Computed values

compound & symmetry & functional & remark & mean electron mass [m_e] & measured \\
\hline
orthorhombic Cs1 O2 P1 S1 & No. 71 & LDA & - & 2.30 & - \\
monoclinic Ca2 Cd1 Cl2 O2 & No. 12 & r²SCAN & - & 0.49 & - \\
Lu2InGaN4 & Amm2 & mBEEF & - & 0.23 & - \\
trigonal Cl6 K1 Mn1 Rh1 & No. 149 & r²SCAN+U+rVV10 & - & 6.30 & - \\
rhombohedral Br6 Cd1 Hg1 K2 & No. 146 & r²SCAN+rVV10 & - & 0.38 & - \\
monoclinic In2 Te3 & No. 9 & r²SCAN+rVV10 & - & 0.15 & In2 Te3 (α, cubic, F-43m): electron mass 0.7 m_e \\
trigonal Al6 S1 Se5 & No. 156 & TASK & doubtful & 0.59 & - \\
orthorhombic Cs2 Fe1 Te2 & No. 72 & r²SCAN+rVV10 & - & 11.00 & - \\
cubic Be3 F12 K2 Mg2 & No. 198 & r²SCAN & - & 0.60 & - \\
RaBi2O4 & C2/m & r²SCAN+rVV10 & - & 0.51 & - \\
orthorhombic NH4MnPO4·H2O & No. 62 & r²SCAN+U+rVV10 & - & 0.48 & - \\
orthorhombic Bi1 Cs2 Li4 Sb1 & No. 25 & r²SCAN+D3(BJ) & - & 0.23 & - \\
SrCaCdBi2 & Cmc21 & r²SCAN+rVV10 & - & 0.07 & - \\
cubic Na1 Nb1 O3 & No. 221 & PBEsol+U & doubtful & 0.38 & - \\
corundum-type Co2O3 & - & r²SCAN+U & - & 2.40 & - \\
rhombohedral Hg1 Mg4 S5 & No. 160 & r²SCAN & - & 0.30 & - \\
Ba4PtRe2O12 & C2/m & r²SCAN & - & 1.50 & - \\
orthorhombic C1 O4 Pb2 & No. 19 & r²SCAN & - & 1.00 & - \\
rhombohedral F6 K2 Tl1 Y1 & No. 146 & r²SCAN & - & 1.30 & - \\
LaAgMo2O8 & I-4 & r²SCAN & - & 1.90 & - \\
triclinic Mn1 N8 Na4 Np3 & No. 2 & r²SCAN & - & 0.97 & - \\
hexagonal Ba3 Ir2 Nb1 O9 & No. 194 & r²SCAN & - & 4.60 & - \\
Sc3Tl2InS6 & C2/m & HSE & doubtful & 0.67 & - \\
EuCN2 & Pnma & r²SCAN & - & 0.73 & - \\